Calculated properties

## Fm-3m PbSe(110) on R-3m RbDyS2(10-14)
r2SCAN+rVV10 results
work of separation: 0.474 J/m^2
minimum interfacial distance: 2.92 angstrom
interface dipole: 0.691 eV